First-principles data

We ran r2SCAN on monoclinic NbPt8Zn2 (space group C2/m, #12) and found that its interband ε2 (3 eV) is 19 and its interband ε2 (5 eV) is 6.6.